First-principles data

With r²SCAN, we obtain for Ca2 Ge3 Rh4 Sb1 [P-4m2, no. 115] an energy above hull (E_hull) of 89 meV per atom, an E_coh of 4.77 eV atom⁻¹, a density of states at the Fermi level of 0.46 per eV per atom, a γ_band of 10.8 mJ/(mol K²), a density ρ of 7.41 g/cm^3 and a formation enthalpy with spin-orbit coupling of -0.752 eV atom⁻¹. Calculations on Ga1 Mg2 N4 P1 [Pmn2_1, no. 31] with r²SCAN yield a C_v(50 K) of 8.0 J/(mol K), a C_v(100 K) of 35.2 J/(mol K), a C_v(200 K) of 90.4 J/(mol K), a C_v(298 K) of 128.0 J/(mol K), a C_v(600 K) of 174.4 J/(mol K) and a C_v(1000 K) of 189.6 J/(mol K).